Computed values

Q: What does HSE06 give for interstitial Pt in amorphous Al2O3 (mean over sites) (remark: this method missed its lab check; a learned potential made the glass; only 1 of 6 sites gave a value)?
A: The vertical defect level above Ev, charge state 0 to -1 is 5.94 eV and the vertical charge transition level below the CBM, charge 0 to -1 is -0.67 eV.